DFT results

Ti3AuC (P2_1/m, #11)
functional: r²SCAN
states at Fermi level with spin-orbit coupling: 0.60 per eV per atom

AlInAsSb (R3m, #160)
functional: r²SCAN
formation energy: -0.35 eV/atom

SbP3O9 (Cc, #9)
functional: r²SCAN
field gradient Vzz (Sb): -21.3 ×10²¹ V/m²
field gradient's asymmetry (Sb): 0.12
quadrupole coupling size (Sb): 280 MHz
highest NQR line (Sb): 83.8 MHz

Mn2TaSe6 (20-1) (C2/m, #12), top layer 2 Se, then Se
functional: r2SCAN+rVV10
surface energy: 0.18 J/m2

CaAcPuO6 (P-31c, #163)
functional: r2SCAN+U
field gradient Vzz (Ca): 2.66 ×10²¹ V/m²
field gradient's asymmetry (Ca): 0.00
quadrupole coupling size (Ca): 2.63 MHz
highest NQR line (Ca): 0.563 MHz
field gradient Vzz (Ac): 3.43 ×10²¹ V/m²
field gradient's asymmetry (Ac): 0.00

Ba4ZrO6 (R-3c, #167)
functional: r²SCAN
rms displacement at 298 K (Ba, c): 0.093 Å
rms displacement at 298 K (Ba, perpendicular to c): 0.098 Å
rms displacement at 298 K (Zr, c): 0.067 Å
rms displacement at 298 K (Zr, perpendicular to c): 0.074 Å
rms displacement at 298 K (O, c): 0.097 Å
rms displacement at 298 K (O, perpendicular to c): 0.103 Å

Cmcm Pd3S(001) on I-42d CaGeN2(100)
functional: r2SCAN+rVV10
shortest distance across: 1.99 Å

GaV2O4 (I4_1/amd, #141)
functional: r2SCAN+U
states at the Fermi level per eV per atom of its element (Ga 4s): 0.005
states at the Fermi level per eV per atom of its element (Ga 4p): 0.009
states at the Fermi level per eV per atom of its element (V 3d): 0.39
states at the Fermi level per eV per atom of its element (O 2p): 0.028